Simulation summary

| crystal | space group | theory | result |
|---|---|---|---|
| Sr$_2$Pt$_4$GaSb$_3$ | P-4m2 | r²SCAN | absorption of a small sphere in water (400 to 700 nm) 26 μm²/μm³; absorption of a small sphere in water (700 to 1350 nm) 7.4 μm²/μm³ |
| Hf2Si on Si(001), with segregated Al | - | r²SCAN | interface energy 1.07 J/m² |